Simulation summary

[r2SCAN] Ni2RhB [Cmcm]: ħω_p (intraband, unscreened) = 3.70 eV, minimum unscreened plasma energy over polarizations = 3.57 eV, ħω of the lowest plasmon = 22.96 eV, negative of the ratio of the real to the imaginary part of the permittivity at 633 nm = 0.57, solar absorptance at zero transmittance = 32 %, luminous transmittance of a 10 nm thick film = 23 %
[PET-MAD-S 1.6 (machine-learned potential)] Cd2MgSe2Te [Imm2]: average volume per atom = 30.2 Å³/atom
[HSE06] Na2HgSnS2Te2 [Fmm2], ε_[001] = +1%, uniaxial: average volume per atom = 32.6 Å³/atom
[r²SCAN with HSE06's shift] amorphous Ge31Se69 (remark: a learned potential made the glass): RI at 1550 nm = 2.465
[r²SCAN + SOC] Sr3Ca3SnS8 [R-3m], electrons: S at carrier concentration 1e+18 cm⁻³ and T = 600 K = -463 μV K⁻¹, S at carrier concentration 1e+19 cm⁻³ and T = 600 K = -269 μV K⁻¹, S at carrier concentration 1e+20 cm⁻³ and T = 600 K = -106 μV K⁻¹
[r²SCAN+D4, with independent particles] 1T-SiTe2 [P-3m1]: thin-film extinction coefficient (k) at λ = 193 nm = 2.23, film refractive index at 193 nm = 1.33
[r²SCAN+rVV10] K2Mg2S3 [C2/c]: distance to the convex hull = 5 meV per atom, cohesive energy (E_coh) = 3.67 eV atom⁻¹, density = 2.10 g/cm3
[r²SCAN+rVV10] Tl3La2PuTe6 [C2/m]: EFG V_zz (La) = 1.47 ×10²¹ V/m², EFG asymmetry parameter η at the La site = 0.06, magnitude of the La quadrupole coupling constant = 7.34 MHz, highest La NQR frequency = 1.57 MHz
[MACE-MPA-0 (machine-learned potential)] Ag2HgSiSSe3 [Cm]: formation enthalpy = -0.29 eV atom⁻¹
[r²SCAN+rVV10] Y6PdTe2 [Pnma]: magnetic moment per atom = 0.03 Bohr magnetons per atom
[r2SCAN] Sc2HfGeSe6 [C2/m]: density = 5.41 g/cm3, cohesive energy (E_coh) = 4.80 eV atom⁻¹
[r²SCAN+rVV10] C6H4N2O10Zn [C2/c]: average volume per atom = 9.6 Å³/atom
[WC] BaPtBiO6 [P312], neutral bismuth self-interstitial (Bi_i), 27-atom cell, μ_i = μ_i(pure element) (remark: doubtful: it includes the strain energy of another functional's geometry): energy of formation = -2.62 eV
[r2SCAN] KNa2NiO2 [P21/c]: average volume per atom = 16.4 Å³/atom
[r2SCAN] Nb2Pd9Pt [P4/mmm]: real part of the relative permittivity at 633 nm = -3.7, imaginary permittivity ε″ at 633 nm = 37
[r2SCAN] Zr3Ti2Au3 [P63/mcm]: formation enthalpy = -0.48 eV atom⁻¹
[HSE06] Ga-site Si at the interface of TiN(111) with GaN(10-10), at a coverage of 3.03 × 10¹⁴ atoms cm⁻² (remark: another sort of site lies lower; the reference site may not be converged; a lone dopant may differ; an idealized interface; the same calculation in r2SCAN failed its lab check on Si and Ge): interfacial segregation energy relative to bulk GaN = -2.23 eV
[PBEsol] CrWN2 [Cm], P substituting for N (site 2 of 2), 1 in 16: a-axis lattice constant = 4.975 angstrom, b lattice parameter = 2.891 angstrom, c = 5.533 angstrom, avg. dopant–NN distance (6 neighbors) = 2.334 angstrom, atomic volume change ΔΩ/Ω_0 = 2.447 %
[r2SCAN] K4U5O15(TeO3)2 [P-1]: bulk elastic modulus = 36 GPa
[r2SCAN] TiTaInC [P-6m2]: plasma frequency = 3.10 eV, rms electron group velocity at E_F = 3.97 ×10⁵ m/s, product of electrical resistivity ρ and carrier mean free path λ = 22.7 ×10⁻¹⁶ Ω m², plasma frequency along the direction where it is lowest = 2.40 eV, maximum plasma energy ħω_p = 3.39 eV, ρλ product along the best axis = 20.2 ×10⁻¹⁶ Ω m²
[r2SCAN] NiCu2Zn2 [Cmmm]: g(E_F) = 0.26 per eV per atom
[PET-MAD-S 1.6 (machine-learned potential)] LiHg2BSe4 [I-4], -3% equibiaxial strain in (001): lowest zone-center optical phonon frequency (negative if imaginary) = 30.69 cm^-1
[HISS] CsYZnSe3 [Cmcm], geometry optimized at the r²SCAN+rVV10 level: calculated E_gap = 3.43 eV; vs experimental value: band gap 2.41 eV (orthorhombic, single crystal, (010) face)
[r²SCAN+rVV10 with HSE06 band edges] rock-salt SrTe, tellurium-site fluorine (F_Te), at the allowed chemical potentials that minimize its formation energy (remark: further charges may be stable): energy of defect formation with the Fermi level at the gap centre = 0.43 eV